Q: What does r²SCAN give for KCr15S24 (P2)?
A: The D_calc is 3.21 g/cm^3, the atomisation energy per atom is 4.11 eV/atom and the electronic density of states at the Fermi level N(E_F) is 0.312 per eV per atom.

Task: estimate the a learned potential result for SiAlYON glass (21.6 at.% Si, 9.7 at.% Al, 7.3 at.% Y, 46.6 at.% O and 14.7 at.% N).
Answer: mass density ρ_m 3.214 g/cm^3, atomic number density 78.259 atoms/nm³ and mean coordination number (CN) of cations 4.548

Task: estimate the r²SCAN result for MgZn3Se4 (P-43m).
Answer: D_calc 4.71 g/cm^3 and ΔE vs. competing phases 14 meV per atom

Q: What does r²SCAN give for W3RhAl4 (Cmmm)?
A: The D_calc is 10.72 g/cm^3, the average nearest-neighbor distance is 2.609 Å, the unit cell dimension a is 6.760 Å, the b-axis lattice constant is 8.263 Å, the c-axis length is 4.228 Å and the average nearest-neighbor distance at the 8-coordinate W site is 2.708 Å.

Q: What does r2SCAN+rVV10 give for Ge–Sb–Se glass (5 at.% Ge, 48 at.% Sb and 47 at.% Se) (remark: a learned potential made the glass)?
A: The material density is 5.39 g/cm^3.

Q: What does r2SCAN+U give for Zn2Ni2O5 (Cmm2)?
A: The D_calc is 6.12 g/cm^3, the ΔE vs. competing phases is 57 meV per atom and the electronic density of states at the Fermi level N(E_F) is 0.12 per eV per atom.

Q: What does r²SCAN give for Sc3Ru3BP2 (P-62m)?
A: The D_calc is 6.69 g/cm^3, the ΔE vs. competing phases is -54 meV per atom, the atomisation energy per atom is 6.03 eV/atom and the electronic density of states at the Fermi level N(E_F) is 0.19 per eV per atom.

Task: estimate the r²SCAN result for TaOsIr (Imm2).
Answer: D_calc 20.34 g/cm^3, atomisation energy per atom 7.94 eV/atom and electronic density of states at the Fermi level N(E_F) 1.119 per eV per atom

Q: What does r2SCAN+U give for Ba3SrCo4O12 (Pm)?
A: The D_calc is 5.91 g/cm^3.

Task: estimate the r2SCAN+rVV10 result for ZnGaPO (Pca21).
Answer: D_calc 4.47 g/cm^3, ΔE vs. competing phases 114 meV per atom and atomisation energy per atom 3.78 eV/atom

Task: estimate the r2SCAN+rVV10 result for MnSn3O8 (P2_1/c).
Answer: D_calc 6.62 g/cm^3, ΔE vs. competing phases 39 meV per atom and atomisation energy per atom 5.00 eV/atom

Task: estimate the r²SCAN result for Sc4Ga3Sn (Imm2).
Answer: D_calc 5.05 g/cm^3, ΔE vs. competing phases 28 meV per atom, atomisation energy per atom 4.15 eV/atom and electronic density of states at the Fermi level N(E_F) 0.76 per eV per atom

Task: estimate the r²SCAN result for glassy Co–Fe–B (55 at.% Co, 31 at.% Fe and 14 at.% B) (remark: a learned potential made the glass).
Answer: material density 8.107 g/cm^3, mean number of nearest neighbours 12.31, mean bond length ⟨d⟩ 2.462 Å and formation energy per atom 0.031 eV/atom

Q: What does r²SCAN give for CaTaWC (Cmcm)?
A: The D_calc is 8.67 g/cm^3, the ΔE vs. competing phases is 34 meV per atom, the atomisation energy per atom is 6.72 eV/atom and the electronic density of states at the Fermi level N(E_F) is 0.54 per eV per atom.

Task: estimate the r2SCAN+rVV10 result for titanium zinc niobium oxide glass (Zn/(Ti+Zn+Nb) = 0.34, Nb/(Ti+Zn+Nb) = 0.19) (remark: a learned potential made the glass).
Answer: material density 4.592 g/cm^3, Young's modulus of elasticity 104.891 GPa, cation coordination number (mean) 5.226, mean bond length ⟨d⟩ 1.958 Å and formation energy per atom -2.775 eV/atom

Task: estimate the r²SCAN result for ZnMn3O7 (R-3).
Answer: D_calc 4.86 g/cm^3, ΔE vs. competing phases 27 meV per atom and atomisation energy per atom 4.76 eV/atom